Computed values

1. Ba-Sn-Bi compound Ba3Sn4Bi (Cmcm): r²SCAN+rVV10 unit cell volume 1124 Å³, number of formula units Z 4, volume per atom 35.12 Å³
2. Ga2AlP2As (I-4m2): WC unit-cell volume 257.9 Å³, number of atoms in the cell 12
3. Au7Si (Fm-3m): rSCAN unit-cell volume 561.3 Å³, number of atoms in the cell 32
4. nickel aluminum silicide Ni6AlSi (P4/mmm): PET-OMat-S (machine-learned potential) unit cell volume (Z = 1) 87.70 Å³
5. strontium hafnium zirconium phosphide Sr2HfZrP4 (P2/m): PBEsol unit-cell volume 176.1 Å³, number of atoms in the cell 8
6. BeZn5Te6 (P3m1): MACE-MPA-0 (machine-learned potential) cell volume V (12 atoms) 344.0 Å³
7. KCuS (Cmcm): r²SCAN+rVV10 unit cell volume 289.3 Å³, number of atoms in the cell 12
8. rubidium silver gold bromide RbAgAuBr6 (P1): r²SCAN+rVV10 unit cell volume 299.2 Å³, number of atoms in the cell 9
9. hafnium germanide HfGe3 (I4/mmm): r2SCAN unit cell volume 294.3 Å³, number of atoms in the cell 16
10. LaCl2Br (R-3m): HSE06+D3 cell volume V (hexagonal axes, 24 atoms) 674.7 Å³, volume per atom 28.11 Å³
11. N2S5O7 (P1): r²SCAN+D4 cell volume 236.0 Å³, number of formula units Z 1
12. Sr-Au-Al compound SrAu2Al2 (P4/nmm): r²SCAN+SOC conventional cell volume 210.5 Å³, number of atoms in the cell 10
13. Ir-Co-Ni-Al compound IrCoNi2Al4 (Pmmm): PET-OMat-S (machine-learned potential) conventional cell volume (Z = 1) 99.39 Å³
14. Fe4Te3Se (Cmm2): r²SCAN+rVV10 cell volume (16 atoms) 384.8 Å³
15. BaRhCoP2 (I-4m2): SevenNet-0 (machine-learned potential) unit-cell volume (10 atoms) 194.0 Å³
16. iron cobalt palladium boride FeCoPd2B2 (Fmm2): PBEsol volume of the conventional unit cell (Z = 4) 245.6 Å³, volume per atom 10.24 Å³